Simulation summary

Ni<sub>4</sub>InGe<sub>3</sub> (Im-3m, No. 229) was studied in r²SCAN (remark: doubtful), where its frequency of the lowest Γ-point optical mode (negative values denote imaginary frequencies) equals -45.70 cm^-1.

Within PET-OMat-S (machine-learned potential), Cd<sub>2</sub>MgS<sub>3</sub> (P6<sub>3</sub>mc, No. 186) is found to have an atomic volume of 25 A^3/atom.